First-principles data

- ZrTiNb3 (space group #63): r2SCAN mean atomic volume 18.7 Å^3/atom
- YAu6Ga2 (space group #12): r2SCAN L* 85, a* 0.00, b* 5, CIELAB chroma C* 5